First-principles data

## BiAsS3 (#62)
r2SCAN+rVV10 results
electrons per atom (filled shells, Bi 6s): 2.0
band centre from the valence band top (filled shells, Bi 6s): -10.64 eV
electrons per atom (filled shells, Bi 6p): 2.1
electrons per atom (filled shells, As 4s): 1.8
band centre from the valence band top (filled shells, As 4s): -10.76 eV
electrons per atom (filled shells, As 4p): 2.7

## Y2Ir3PdGa4 (#115)
r2SCAN results
electrons per atom (filled shells, Ga 4s): 1.1
band centre from the Fermi level (filled shells, Ga 4s): -7.25 eV
electrons per atom (filled shells, Ga 4p): 2.2
band centre from the Fermi level (filled shells, Ga 4p): -3.59 eV

## GaGeBr5 (#9)
r2SCAN+rVV10 results
electrons per atom (filled shells, Br 4p): 5.3
band centre from the valence band top (filled shells, Br 4p): -1.99 eV

## CsLiMo3O10 (Pnma)
r2SCAN results
electrons per atom (filled shells, Cs 5p): 6.0
band centre from the valence band top (filled shells, Cs 5p): -5.43 eV
electrons per atom (filled shells, Mo 4d): 3.4
band centre from the valence band top (filled shells, Mo 4d): -3.76 eV
electrons per atom (filled shells, O 2p): 4.8
band centre from the valence band top (filled shells, O 2p): -2.10 eV

## La2Pd4GaP3 (#115)
r2SCAN results
electrons per atom (filled shells, Ga 4s): 1.2
band centre from the Fermi level (filled shells, Ga 4s): -6.52 eV
electrons per atom (filled shells, Ga 4p): 2.0
band centre from the Fermi level (filled shells, Ga 4p): -3.27 eV
electrons per atom (filled shells, P 3p): 3.6
band centre from the Fermi level (filled shells, P 3p): -3.91 eV

## Ni6CuAl3 (#11)
r2SCAN results
electrons per atom (filled shells, Ni 3d): 8.9
band centre from the Fermi level (filled shells, Ni 3d): -1.97 eV
electrons per atom (filled shells, Cu 3d): 9.7
band centre from the Fermi level (filled shells, Cu 3d): -3.09 eV
electrons per atom (filled shells, Al 3p): 2.5
band centre from the Fermi level (filled shells, Al 3p): -4.34 eV

## Hf6PtSn2 (#189)
r2SCAN results
electrons per atom (filled shells, Sn 5p): 3.0
band centre from the Fermi level (filled shells, Sn 5p): -3.06 eV

## CrNi9Zn2 (#123)
r2SCAN results
electrons per atom (filled shells, Cr 3d): 5.1
band centre from the Fermi level (filled shells, Cr 3d): -2.59 eV
electrons per atom (filled shells, Ni 3d): 8.9
band centre from the Fermi level (filled shells, Ni 3d): -2.01 eV
electrons per atom (filled shells, Zn 3d): 10
band centre from the Fermi level (filled shells, Zn 3d): -7.26 eV